TiNi$_{14}$Sn (space group P4/mmm), 119Sn Mössbauer spectroscopy by r2SCAN → isomer shift against CaSnO3 or SnO2 (Sn) 1.23 mm/s, quadrupole splitting (Sn) -0.21 mm/s, field gradient Vzz (Sn) 2.51 ×10²¹ V/m², field gradient's asymmetry (Sn) 0.00
Pr$_{2}$SnS$_{5}$ (space group Pbam), 119Sn Mössbauer spectroscopy by r2SCAN → isomer shift against CaSnO3 or SnO2 (Sn) 1.23 mm/s, quadrupole splitting (Sn) -0.31 mm/s, field gradient Vzz (Sn) 3.70 ×10²¹ V/m², field gradient's asymmetry (Sn) 0.20